Zn2SnO4 in P4122 / DFT-r2SCAN / volume of the unit cell: 324.2 Å³ / number of formula units Z: 4
tetragonal Zr3PdZn2 in P4/mmm / DFT-PBEsol / conventional cell volume: 107.4 Å³ / number of atoms in the cell: 6
monoclinic magnesium metagermanate in C2/m / DFT-PBE / volume of the conventional unit cell: 218.2 Å³ / number of formula units Z: 4
cubic perovskite barium titanium oxide / DFT-PBEsol / unit-cell volume: 63.25 Å³ / number of formula units Z: 1
rhombohedral Sc2MgS4 in R3m / DFT-PBEsol / volume of the conventional unit cell (hexagonal axes, Z = 3): 466.4 Å³
orthorhombic niobia in Cmmm / SevenNet-0 (machine-learned potential) / unit cell volume (14 atoms): 201.9 Å³
trigonal CoNiAsI in P3m1 / rev-vdW-DF2 / unit cell volume: 81.39 Å³ / number of formula units Z: 1
tetragonal ordered Sc0.4In0.2Ga0.4N in I4mm / MS1 / unit-cell volume: 223.3 Å³ / number of atoms in the cell: 20
monoclinic K3BrCl2F6 in C2/m / DFT-PBEsol / unit cell volume: 558.4 Å³ / number of formula units Z: 2
triclinic Cs(H2SeO3)(HSeO3) in P1 / r2SCAN+rVV10 / unit cell volume (24 atoms): 326.4 Å³
Sc6AlN7 in Immm / SevenNet-0+D3(BJ) (machine-learned potential) / volume of the unit cell: 301.2 Å³ / number of atoms in the cell: 28
Rb2O in P21/c / DFT-r2SCAN / conventional cell volume: 311.6 Å³ / number of atoms in the cell: 12
Hf4Nb2O13 in Ima2 / DFT-HSE06 / volume of the conventional unit cell (Z = 4): 797.2 Å³
orthorhombic Sr2Ru4GaGeAs2 in Amm2 / DFT-PBEsol (remark: doubtful: it relaxed to a cell whose proportions differ from the given one's by over 8%) / volume of the conventional unit cell (Z = 2): 374.3 Å³
rhombohedral Y5C3 in R-3m / r2SCAN+rVV10 / conventional cell volume (hexagonal axes): 517.9 Å³ / number of formula units Z: 3
hexagonal ZrPt3 / DFT-PBEsol / volume of the conventional unit cell (16 atoms): 255.6 Å³
trigonal Hf2TiC3 in P-3m1 / DFT-PBE / conventional cell volume: 70.68 Å³ / number of formula units Z: 1 / volume per atom: 11.78 Å³
Ti3Cr3Al2C4 in P3m1 / DFT-PBE / volume of the conventional unit cell (Z = 1): 138.8 Å³
SrSn2Sb2 in R-3m / r2SCAN+rVV10 / unit cell volume (hexagonal axes, 15 atoms): 482.0 Å³
MgBeSi2As4 in I-4 / DFT-PBEsol / unit cell volume (16 atoms): 335.9 Å³ / volume per atom: 20.99 Å³
alpha-ThSi2-type lanthanum digermanide / HSEsol / unit-cell volume: 278.9 Å³ / number of atoms in the cell: 12 / volume per atom: 23.24 Å³
rhombohedral RbErS2 in R-3m / DFT-r2SCAN / cell volume (hexagonal axes, 12 atoms): 320.6 Å³
CaAl2O4 in P6322 / DFT-HSE06 / unit cell volume (14 atoms): 186.9 Å³ / volume per atom: 13.35 Å³
MoCr4Al in F-43m / DFT-HSE06 / unit-cell volume (Z = 4): 298.2 Å³